First-principles data

Within PET-OMat-S (machine-learned potential), TiV2Mo (F-43m) is found to have a unit cell volume of 235.5 Å³ and a number of formula units Z of 4.

Au2 Mo1 Pt2 (P-3m1) was studied in rev-vdW-DF2, where its unit cell volume equals 81.29 Å³, its number of atoms in the cell equals 5 and its volume per atom equals 16.26 Å³.

Within MACE-MPA-0 (machine-learned potential), YAgOTe (P3m1) (remark: doubtful: it relaxed to a cell whose proportions differ from the given one's by over 8%) is found to have a unit cell volume of 93.92 Å³ and a number of formula units Z of 1.

Within PBEsol, Cu6 Sn1 Zn1 (P-6m2) is found to have a unit cell volume of 102.4 Å³, a number of atoms in the cell of 8 and a volume per atom of 12.80 Å³.